First-principles data

compound	symmetry	functional	result
HfNi4Ga3	P4/mmm	TM	cell volume (Z = 1) 101.8 Å³
In4Se3S	Cm	DFT (LDA)	cell volume 438.5 Å³; number of formula units Z 2
BiIO2Sr	#63	DFT-PBE	cell volume (20 atoms) 480.8 Å³; volume per atom 24.04 Å³
Mg2SSe	#123	PET-OMat-S (machine-learned potential)	cell volume 77.53 Å³; number of formula units Z 1
Co3Mo2Ni3	#187	DFT-PBEsol	cell volume 89.87 Å³; number of atoms in the cell 8
Nb6NiV5	#71	HISS	cell volume (Z = 2) 368.2 Å³; volume per atom 15.34 Å³
ZnHfO3	R3c	r2SCAN0	cell volume (hexagonal axes) 339.0 Å³; number of atoms in the cell 30
Ni6ZnZr	#187	DFT-PBEsol	cell volume 94.64 Å³; number of atoms in the cell 8; volume per atom 11.83 Å³
LaSbS3	R3c	HSEsol	cell volume (hexagonal axes) 2871 Å³; number of atoms in the cell 90
AgAuCuI4	#82	WC	cell volume 446.1 Å³; number of atoms in the cell 14
CoFe4	#65	DFT-r2SCAN	cell volume 230.2 Å³; number of atoms in the cell 20; volume per atom 11.51 Å³
Br2IIr	#12	r2SCAN+rVV10	cell volume 453.4 Å³; number of atoms in the cell 16
CaFeB4	Pbam	DFT-r2SCAN	cell volume (Z = 4) 225.8 Å³
C4La2Mg	#127	DFT-r2SCAN	cell volume 217.1 Å³; number of atoms in the cell 14
WO3	P4/nmm	DFT-PBEsol	cell volume (8 atoms) 111.5 Å³; volume per atom 13.94 Å³
Cl6CoRh	#148	DFT-r2SCAN	cell volume (hexagonal axes) 486.7 Å³; number of atoms in the cell 24